Calculated properties

At the r2SCAN level, EuNiGe [P2_1/c] shows a second-order elastic constant C44 of 32.3 GPa, a second-order elastic constant C55 of 29.6 GPa, a second-order elastic constant C66 of 30.2 GPa, a second-order elastic constant C15 of -9.5 GPa, a second-order elastic constant C25 of 4.9 GPa and a second-order elastic constant C35 of -12.5 GPa.

At the r2SCAN level, Ba2Pd6GaSn [C2/m] shows a second-order elastic constant C46 of -9.6 GPa.

At the r2SCAN level, La3Mg2Au3Al [Amm2] shows a second-order elastic constant C11 of 98.6 GPa, a second-order elastic constant C12 of 61.9 GPa, a second-order elastic constant C13 of 63.5 GPa, a second-order elastic constant C22 of 88.6 GPa, a second-order elastic constant C23 of 43.2 GPa and a second-order elastic constant C33 of 89.8 GPa.

At the r²SCAN+U+rVV10 level, MnGeO2 [P2_1] (remark: elastically unstable) shows a second-order elastic constant C11 of 178 GPa, a second-order elastic constant C12 of 23.6 GPa, a second-order elastic constant C13 of 14.3 GPa, a second-order elastic constant C22 of 120 GPa, a second-order elastic constant C23 of 26.5 GPa and a second-order elastic constant C33 of 80.4 GPa.

According to r2SCAN, CaZrTaIr2 [I-4m2] has a second-order elastic constant C11 of 205 GPa, a second-order elastic constant C12 of 124 GPa, a second-order elastic constant C13 of 112 GPa, a second-order elastic constant C33 of 208 GPa, a second-order elastic constant C44 of 37.4 GPa and a second-order elastic constant C66 of 72.9 GPa.

According to r²SCAN+rVV10, C12H8CuN5S2 [P-1] has a second-order elastic constant C11 of 39.3 GPa, a second-order elastic constant C12 of 12.3 GPa, a second-order elastic constant C13 of 5.9 GPa, a second-order elastic constant C22 of 20.6 GPa, a second-order elastic constant C23 of 9.4 GPa and a second-order elastic constant C33 of 20.9 GPa.

According to r2SCAN, LiMgPdSb [F-43m] has a second-order elastic constant C11 of 85.1 GPa, a second-order elastic constant C12 of 76.6 GPa and a second-order elastic constant C44 of 59.6 GPa.

At the r²SCAN+U level, Ca2GaMoO6 [P2_1/c] shows a second-order elastic constant C44 of 111 GPa, a second-order elastic constant C55 of 82.4 GPa, a second-order elastic constant C66 of 83.9 GPa, a second-order elastic constant C15 of -11.1 GPa, a second-order elastic constant C25 of -3.3 GPa and a second-order elastic constant C35 of 2.5 GPa.

At the r²SCAN+U level, LaTiSiO5 [C2/c] shows a second-order elastic constant C44 of 38.0 GPa, a second-order elastic constant C55 of 69.3 GPa, a second-order elastic constant C66 of 39.5 GPa, a second-order elastic constant C15 of 31.2 GPa, a second-order elastic constant C25 of -1.7 GPa and a second-order elastic constant C35 of -21.4 GPa.

At the r2SCAN level, Nb6MoPt [I4/mmm] shows a second-order elastic constant C11 of 294 GPa, a second-order elastic constant C12 of 176 GPa, a second-order elastic constant C13 of 149 GPa, a second-order elastic constant C33 of 304 GPa, a second-order elastic constant C44 of 68.1 GPa and a second-order elastic constant C66 of 60.7 GPa.

At the r²SCAN+rVV10 level, Sr2BiGaTe5 [Cmc2_1] shows a second-order elastic constant C44 of 14.6 GPa, a second-order elastic constant C55 of 32.5 GPa and a second-order elastic constant C66 of 19.0 GPa.

According to r2SCAN, Ni5AlAs2 [Immm] has a second-order elastic constant C44 of 71.8 GPa, a second-order elastic constant C55 of 52.6 GPa and a second-order elastic constant C66 of 84.4 GPa.

According to r²SCAN+rVV10, Ba2GaTiTe5 [Cmc2_1] has a second-order elastic constant C11 of 75.6 GPa, a second-order elastic constant C12 of 18.1 GPa, a second-order elastic constant C13 of 27.9 GPa, a second-order elastic constant C22 of 44.4 GPa, a second-order elastic constant C23 of 24.7 GPa and a second-order elastic constant C33 of 47.8 GPa.

According to r2SCAN, CaCrO4 [Cmcm] has a second-order elastic constant C44 of 35.7 GPa, a second-order elastic constant C55 of 8.3 GPa and a second-order elastic constant C66 of 19.6 GPa.

At the r2SCAN level, Rb2Li2GeO4 [P-1] shows a second-order elastic constant C11 of 111 GPa, a second-order elastic constant C12 of 19.8 GPa, a second-order elastic constant C13 of 34.8 GPa, a second-order elastic constant C22 of 93.0 GPa, a second-order elastic constant C23 of 34.5 GPa and a second-order elastic constant C33 of 60.4 GPa.

At the r2SCAN level, La6RuAg5 [Cmmm] shows a second-order elastic constant C44 of 10.5 GPa, a second-order elastic constant C55 of 12.3 GPa and a second-order elastic constant C66 of 10.6 GPa.

At the r2SCAN level, Mg3Rh3Zn [Cmmm] shows a second-order elastic constant C11 of 162 GPa, a second-order elastic constant C12 of 64.4 GPa, a second-order elastic constant C13 of 77.7 GPa, a second-order elastic constant C22 of 164 GPa, a second-order elastic constant C23 of 59.0 GPa and a second-order elastic constant C33 of 181 GPa.

According to r²SCAN+rVV10, TlTbTe2 [R-3m] has a second-order elastic constant C11 of 65.2 GPa, a second-order elastic constant C12 of 17.3 GPa, a second-order elastic constant C13 of 25.6 GPa, a second-order elastic constant C33 of 58.7 GPa, a second-order elastic constant C44 of 30.1 GPa and a second-order elastic constant C14 of 13.1 GPa.

At the r2SCAN level, CsSb2F11 [P2_1/c] shows a second-order elastic constant C11 of 22.9 GPa, a second-order elastic constant C12 of 7.8 GPa, a second-order elastic constant C13 of 6.4 GPa, a second-order elastic constant C22 of 20.4 GPa, a second-order elastic constant C23 of 2.2 GPa and a second-order elastic constant C33 of 18.3 GPa.

According to r2SCAN, NiPd2Zn3 [P4/mmm] has a second-order elastic constant C11 of 232 GPa, a second-order elastic constant C12 of 115 GPa, a second-order elastic constant C13 of 152 GPa, a second-order elastic constant C33 of 178 GPa, a second-order elastic constant C44 of 95.1 GPa and a second-order elastic constant C66 of 68.1 GPa.

At the r2SCAN level, BiTa3(PO4)6 [R3] shows a second-order elastic constant C15 of -1.4 GPa.

According to r²SCAN+U, Gd2Mo2O7 [I4_1/a] has a second-order elastic constant C11 of 311 GPa, a second-order elastic constant C12 of 142 GPa, a second-order elastic constant C13 of 132 GPa, a second-order elastic constant C33 of 311 GPa, a second-order elastic constant C44 of 88.2 GPa and a second-order elastic constant C66 of 95.6 GPa.

According to r²SCAN+rVV10 and r²SCAN, Ba3SnS4 [Pmm2] has a second-order elastic constant C11 of 73.2 GPa, a second-order elastic constant C12 of 27.3 GPa, a second-order elastic constant C13 of 45.4 GPa, a second-order elastic constant C22 of 52.2 GPa, a second-order elastic constant C23 of 11.6 GPa and a second-order elastic constant C33 of 72.1 GPa.

According to r²SCAN+rVV10, C15H13BrN2 [P-1] has a second-order elastic constant C11 of 17.7 GPa, a second-order elastic constant C12 of 6.8 GPa, a second-order elastic constant C13 of 10.0 GPa, a second-order elastic constant C22 of 22.6 GPa, a second-order elastic constant C23 of 4.4 GPa and a second-order elastic constant C33 of 17.3 GPa.

At the r²SCAN+rVV10 level, C10H8ClN3O2Zn [P-1] shows a second-order elastic constant C11 of 19.0 GPa, a second-order elastic constant C12 of 11.9 GPa, a second-order elastic constant C13 of 10.8 GPa, a second-order elastic constant C22 of 25.2 GPa, a second-order elastic constant C23 of 10.2 GPa and a second-order elastic constant C33 of 50.8 GPa.

According to r2SCAN, Ti2O(PO4)2 [P-1] has a second-order elastic constant C44 of 24.3 GPa, a second-order elastic constant C55 of 41.7 GPa, a second-order elastic constant C66 of 23.7 GPa, a second-order elastic constant C14 of 3.0 GPa, a second-order elastic constant C15 of -33.0 GPa and a second-order elastic constant C16 of -10.2 GPa.

According to r2SCAN, orthorhombic Cu2GeSe3 has a second-order elastic constant C11 of 104 GPa, a second-order elastic constant C12 of 36.5 GPa, a second-order elastic constant C13 of 60.8 GPa, a second-order elastic constant C22 of 118 GPa, a second-order elastic constant C23 of 51.4 GPa and a second-order elastic constant C33 of 89.8 GPa.

According to r²SCAN+rVV10, Li2Pt(OH)6 [P-3] has a second-order elastic constant C11 of 108 GPa, a second-order elastic constant C12 of 33.8 GPa, a second-order elastic constant C13 of 25.2 GPa, a second-order elastic constant C33 of 85.0 GPa, a second-order elastic constant C44 of 28.2 GPa and a second-order elastic constant C14 of -0.2 GPa.

At the r2SCAN level, ScCrS3 [R-3] shows a second-order elastic constant C11 of 151 GPa, a second-order elastic constant C12 of 64.9 GPa, a second-order elastic constant C13 of 66.3 GPa, a second-order elastic constant C33 of 145 GPa, a second-order elastic constant C44 of 61.4 GPa and a second-order elastic constant C14 of -7.4 GPa.

At the r2SCAN level, Mo3Cr3B4 [Amm2] shows a second-order elastic constant C44 of 198 GPa, a second-order elastic constant C55 of 219 GPa and a second-order elastic constant C66 of 226 GPa.

At the r2SCAN level, Cr3Co2N [P4132] shows a second-order elastic constant C11 of 293 GPa, a second-order elastic constant C12 of 117 GPa and a second-order elastic constant C44 of 123 GPa.

At the r²SCAN+U level, Fe2Ti3W(PO4)6 [P1] shows a second-order elastic constant C45 of -7.0 GPa, a second-order elastic constant C46 of 0.2 GPa and a second-order elastic constant C56 of -3.1 GPa.